DFT results

[DFT (r2SCAN)] GaRhCoNb in F-43m: reflectance (450 nm) = 55 %, reflectance (550 nm) = 57 %, reflectance (633 nm) = 53 %, reflectance (650 nm) = 52 %
[DFT (r2SCAN)] AuCuMg4La2 in Amm2: reflectance (450 nm) = 66 %, reflectance (550 nm) = 67 %, reflectance (633 nm) = 67 %, reflectance (650 nm) = 67 %
[DFT (r2SCAN)] Ga2Ir7Y3 in R-3m: reflectance (450 nm) = 60 %, reflectance (550 nm) = 62 %, reflectance (633 nm) = 64 %, reflectance (650 nm) = 64 %
[DFT (r2SCAN)] AuPt2IrBa8 in Cmmm: reflectance (450 nm) = 25 %, reflectance (550 nm) = 43 %, reflectance (633 nm) = 51 %, reflectance (650 nm) = 53 %
[DFT (r2SCAN)] InAu3Ag4 in C2/m: reflectance (450 nm) = 62 %, reflectance (550 nm) = 77 %, reflectance (633 nm) = 85 %, reflectance (650 nm) = 86 %
[DFT (r2SCAN)] In2Pd6Ca3 in Im-3m: reflectance (450 nm) = 43 %, reflectance (550 nm) = 55 %, reflectance (633 nm) = 58 %, reflectance (650 nm) = 57 %
[DFT (r2SCAN)] MoFe3 in P4/mmm: reflectance (450 nm) = 54 %, reflectance (550 nm) = 57 %, reflectance (633 nm) = 59 %, reflectance (650 nm) = 59 %
[DFT (r2SCAN)] AuRh4La2Ge3 in P-4m2: reflectance (450 nm) = 49 %, reflectance (550 nm) = 51 %, reflectance (633 nm) = 52 %, reflectance (650 nm) = 52 %
[DFT (r2SCAN)] Ga7Cu2La3 in R-3m: reflectance (450 nm) = 61 %, reflectance (550 nm) = 63 %, reflectance (633 nm) = 62 %, reflectance (650 nm) = 62 %
[DFT (r2SCAN)] Ag2Mg10Ca in Fmmm: reflectance (450 nm) = 79 %, reflectance (550 nm) = 80 %, reflectance (633 nm) = 79 %, reflectance (650 nm) = 79 %
[DFT (r2SCAN)] In4PdBa in Cmcm: reflectance (450 nm) = 62 %, reflectance (550 nm) = 68 %, reflectance (633 nm) = 72 %, reflectance (650 nm) = 72 %
[DFT (r2SCAN)] AlAu2Mg2 in P4/mbm: reflectance (450 nm) = 82 %, reflectance (550 nm) = 81 %, reflectance (633 nm) = 85 %, reflectance (650 nm) = 86 %
[DFT (r2SCAN)] Ga3Dy in R-3m: reflectance (450 nm) = 66 %, reflectance (550 nm) = 68 %, reflectance (633 nm) = 69 %, reflectance (650 nm) = 69 %
[DFT (r2SCAN)] Mn2YbAs2 in P-3m1: reflectance (450 nm) = 37 %, reflectance (550 nm) = 37 %, reflectance (633 nm) = 34 %, reflectance (650 nm) = 34 %
[DFT (r2SCAN)] V4CN in P21/c: reflectance (450 nm) = 56 %, reflectance (550 nm) = 54 %, reflectance (633 nm) = 55 %, reflectance (650 nm) = 55 %
[DFT (r2SCAN)] Co2LaP2 in P4/nmm: reflectance (450 nm) = 38 %, reflectance (550 nm) = 43 %, reflectance (633 nm) = 47 %, reflectance (650 nm) = 46 %